Q: What does DFT (PBE) give for ZrSiC2 (P63mc)?
A: The unit cell volume (8 atoms) is 107.9 Å³.

Task: estimate the B3LYP result for monoclinic AlB2Ga2Sb5 (Cm).
Answer: unit-cell volume 504.3 Å³ and number of atoms in the cell 20

Task: estimate the DFT (PBE) result for tetragonal SbSe5Ta (I4mm).
Answer: unit cell volume (14 atoms) 657.6 Å³

Q: What does r²SCAN+U give for monoclinic Fe2MoNa2O5 (C2/m)?
A: The conventional cell volume is 429.2 Å³, the number of formula units Z is 4 and the volume per atom is 10.73 Å³.

Task: estimate the PET-OMAD-S (machine-learned potential) result for Nb2C (Pnma).
Answer: cell volume V (Z = 4) 165.3 Å³ and volume per atom 13.78 Å³

Q: What does MS0 give for tetragonal InNi2Pt3 (P4/mmm) (remark: doubtful)?
A: The conventional cell volume is 85.20 Å³ and the number of atoms in the cell is 6.

Task: estimate the B3PW91 result for tetragonal SSeSn2 (I41/amd).
Answer: conventional cell volume 417.8 Å³, number of atoms in the cell 16 and volume per atom 26.11 Å³

Q: What does SevenNet-0 (machine-learned potential) give for ErGa2 (P6/mmm) (remark: doubtful: it relaxed to a cell whose proportions differ from the given one's by over 8%)?
A: The conventional cell volume is 61.78 Å³ and the number of atoms in the cell is 3.

Task: estimate the SevenNet-l3i5+D3(BJ) (machine-learned potential) result for Al2CO (I-42d).
Answer: volume of the unit cell 179.3 Å³, number of atoms in the cell 16 and volume per atom 11.21 Å³

Task: estimate the DFT (PBEsol) result for tetragonal bismuth trioxide (P-421c).
Answer: volume of the conventional unit cell (Z = 4) 337.4 Å³

Task: estimate the DFT (PBE) result for orthorhombic AuCSr2 (Cmcm).
Answer: unit cell volume (16 atoms) 412.0 Å³

Q: What does OFR2 give for rhombohedral Hg3MgSe4 (R3m)?
A: The cell volume (hexagonal axes) is 677.8 Å³, the number of formula units Z is 3 and the volume per atom is 28.24 Å³.

Q: What does DFT (PBEsol) give for orthorhombic Fe2Ga (Cmmm)?
A: The cell volume (6 atoms) is 70.97 Å³.

Q: What does DFT (LDA) give for monoclinic scandium orthovanadate (P2/c)?
A: The volume of the conventional unit cell is 117.0 Å³ and the number of atoms in the cell is 12.

Task: estimate the DFT (r2SCAN) result for trigonal Ga2NTi2 (P-3m1).
Answer: cell volume 67.90 Å³, number of atoms in the cell 5 and volume per atom 13.58 Å³

Task: estimate the DFT (r2SCAN) result for tetragonal NbNi5Sb2Zn2 (I4/mmm).
Answer: cell volume 296.4 Å³ and number of atoms in the cell 20

Q: What does DFT (r2SCAN) give for LiTi3O4 (I4/mmm)?
A: The cell volume (16 atoms) is 147.0 Å³ and the volume per atom is 9.190 Å³.

Task: estimate the SevenNet-l3i5 (machine-learned potential) result for monoclinic I2KO6Rb (Pm).
Answer: cell volume 192.5 Å³ and number of formula units Z 1

Q: What does r²SCAN+rVV10 give for tetragonal Ca2NSnSr (P4/mmm)?
A: The conventional cell volume is 124.2 Å³ and the number of formula units Z is 1.

Task: estimate the r²SCAN+rVV10 result for orthorhombic Cs2Te2 (Pbam).
Answer: conventional cell volume (8 atoms) 350.0 Å³

Task: estimate the r²SCAN+rVV10 result for monoclinic AsGeLa4Te2 (P2/m).
Answer: unit cell volume (8 atoms) 255.9 Å³

Q: What does HSEsol give for rhombohedral LiNaSn2Te3 (R3m)?
A: The unit cell volume (hexagonal axes) is 641.1 Å³ and the number of formula units Z is 3.

Q: What does HISS give for cubic Co3Si (Fm-3m)?
A: The unit cell volume (16 atoms) is 182.3 Å³.

Q: What does DFT (PBEsol) give for orthorhombic C2FeSc (Amm2)?
A: The unit-cell volume is 81.91 Å³ and the number of formula units Z is 2.